Simulation summary

Compound, Symmetry, Case, Theory, Remark, Result, lab value
Cu5Al2, Cccm, -, DFT-r2SCAN, -, energy above hull 71 meV/atom; cohesive energy 3.96 eV/atom; states at Fermi level 0.30 per eV per atom; unenhanced Sommerfeld coefficient 4.90 mJ/(mol K²); density 6.99 g/cm³, -
Co3CuAl2, P4mm, -, PBEsol+DMFT, -, electronic heat capacity coefficient γ 39.768 mJ/(mol K²), -
V, Im-3m, -, DFT-PBEsol, -, mean linear thermal expansion coefficient at 300 K 8.059 10⁻⁶/K; mean Grüneisen parameter at 300 K 1.534; heat capacity at constant pressure at 300 K 24.59 J/(mol K); entropy at 298.15 K 30.03 J/(mol K), "linear thermal expansion coefficient 8 10⁻⁶/K (at STP), Grüneisen parameter 1.29 (at normal volume (V/V0 = 1)), heat capacity 25.4 J/(mol K) (bcc, 273 to 373 K), standard entropy 29 J/(mol K) (cubic)"
Ru2Ni, I4/mmm, -, PBEsol+DMFT, -, electronic heat capacity coefficient γ 13.854 mJ/(mol K²), -
HfTi2Nb, P4/mmm, -, DFT-r2SCAN, -, energy above hull 49 meV/atom; cohesive energy 5.50 eV/atom; states at Fermi level 0.91 per eV per atom; unenhanced Sommerfeld coefficient 8.60 mJ/(mol K²); density 8.02 g/cm³; formation energy with spin-orbit coupling 0.032 eV/atom, -
Nb8Ir, I4/mmm, -, DFT-r2SCAN, -, energy above hull 15 meV/atom; cohesive energy 6.71 eV/atom; states at Fermi level 0.78 per eV per atom; unenhanced Sommerfeld coefficient 16.65 mJ/(mol K²); density 9.88 g/cm³; formation energy with spin-orbit coupling -0.207 eV/atom, -
V8Ag, I4/mmm, -, PBEsol+DMFT, -, electronic heat capacity coefficient γ 31.599 mJ/(mol K²), -
Sc5RhAu4, P4/mmm, -, DFT-r2SCAN, -, energy above hull 17 meV/atom; cohesive energy 4.81 eV/atom; states at Fermi level 0.60 per eV per atom; unenhanced Sommerfeld coefficient 14.2 mJ/(mol K²); density 9.85 g/cm³; formation energy with spin-orbit coupling -0.912 eV/atom, -
Ag3RuO3F3, R3, -, DFT-r2SCAN, -, energy above hull 17 meV/atom; cohesive energy 3.65 eV/atom; states at Fermi level 0.40 per eV per atom; unenhanced Sommerfeld coefficient 9.4 mJ/(mol K²); density 6.59 g/cm³, -
BaPt4Si12, Im-3, -, DFT-r2SCAN, -, energy above hull 81 meV/atom; cohesive energy 5.14 eV/atom; states at Fermi level 0.55 per eV per atom; unenhanced Sommerfeld coefficient 22.1 mJ/(mol K²); density 6.95 g/cm³; formation energy with spin-orbit coupling -0.387 eV/atom, -
Zr4CoNiP2, Pm, -, DFT-r2SCAN, -, energy above hull 3 meV/atom; cohesive energy 5.89 eV/atom; states at Fermi level 0.59 per eV per atom; unenhanced Sommerfeld coefficient 11.04 mJ/(mol K²); density 6.76 g/cm³, -
VAs2O7, P2_1, -, r2SCAN+U, -, vibrational entropy (50 K) 14 J/(mol K); vibrational entropy (100 K) 46 J/(mol K); vibrational entropy (200 K) 117 J/(mol K); vibrational entropy (298 K) 180 J/(mol K); vibrational entropy (600 K) 321 J/(mol K); vibrational entropy (1000 K) 440 J/(mol K), -
NiAu6Zn3, P2_1/m, -, DFT-r2SCAN, -, energy above hull 54 meV/atom; cohesive energy 3.08 eV/atom; states at Fermi level 0.35 per eV per atom; unenhanced Sommerfeld coefficient 8.2 mJ/(mol K²); density 15.19 g/cm³; formation energy with spin-orbit coupling -0.128 eV/atom, -
NiAuIn2, -, "film with its surfaces parallel to the (11-20) planes, thickness ≈ 8 Å", PBEsol+DMFT, -, electronic heat capacity coefficient γ 4.260 mJ/(mol K²), -
Cr6N, P-31m, -, PBEsol+DMFT, -, electronic heat capacity coefficient γ 26.068 mJ/(mol K²), -
Ni2SiS4, Fd-3m, -, PBEsol+DMFT, "doubtful: the run may have ended in a false, metastable or unconverged electronic or spin state", electronic heat capacity coefficient γ 40.194 mJ/(mol K²), -
trigonal Te, P3121, -, r2SCAN+rVV10, -, isochoric heat capacity (50 K) 15.1 J/(mol K); isochoric heat capacity (100 K) 21.5 J/(mol K); isochoric heat capacity (200 K) 24.0 J/(mol K); isochoric heat capacity (298 K) 24.5 J/(mol K); isochoric heat capacity (600 K) 24.8 J/(mol K); isochoric heat capacity (1000 K) 24.9 J/(mol K), heat capacity 25.6 J/(mol K) (γ-Se type)
NbFeIrGa, F-43m, -, DFT-r2SCAN, -, energy above hull 72 meV/atom; cohesive energy 5.67 eV/atom; states at Fermi level 0.32 per eV per atom; unenhanced Sommerfeld coefficient 3.00 mJ/(mol K²); density 11.79 g/cm³; formation energy with spin-orbit coupling -0.401 eV/atom, -
Mg3Al2, Cmmm, -, DFT-r2SCAN, -, energy above hull 59 meV/atom; cohesive energy 2.42 eV/atom; states at Fermi level 0.40 per eV per atom; unenhanced Sommerfeld coefficient 4.75 mJ/(mol K²); density 2.10 g/cm³, -
FeScTaO5, P2_1/c, -, "PET-OMat, harmonic, on a structure that the potential relaxed and DFT didn't", -, ratio of the lowest phonon gap's upper edge to its lower (1 if there is no gap) by a learned potential 1.05; zero-point energy by a learned potential 62.8 meV per atom; vibrational entropy at 298 K by a learned potential 165.6 J/(mol K), -
Gd, Cmme, -, DFT-r2SCAN, -, energy above hull 96 meV/atom; cohesive energy 3.93 eV/atom; states at Fermi level 0.69 per eV per atom; unenhanced Sommerfeld coefficient 1.64 mJ/(mol K²); density 7.67 g/cm³, "Gd (P63/mmc): cohesive energy 4.12 eV per atom (heat of atomization), density 7.89 g/cm³; Gd (α, P63/mmc): Sommerfeld coefficient 4.48 mJ/(mol K²)"
Y3Rh2Ag, P4/mmm, -, DFT-r2SCAN, -, energy above hull 0.0 meV/atom; cohesive energy 5.05 eV/atom; states at Fermi level 0.58 per eV per atom; unenhanced Sommerfeld coefficient 8.22 mJ/(mol K²); density 7.56 g/cm³, -
Au2BiTe, R-3m, -, r2SCAN+rVV10, -, energy above hull 114 meV/atom; cohesive energy 3.17 eV/atom; states at Fermi level 0.49 per eV per atom; unenhanced Sommerfeld coefficient 4.64 mJ/(mol K²); density 12.45 g/cm³; formation energy with spin-orbit coupling 0.031 eV/atom, -
Sr3La, P6_3/mmc, -, DFT-r2SCAN, -, energy above hull 103 meV/atom; cohesive energy 2.23 eV/atom; states at Fermi level 1.41 per eV per atom; unenhanced Sommerfeld coefficient 13.28 mJ/(mol K²); density 3.28 g/cm³, -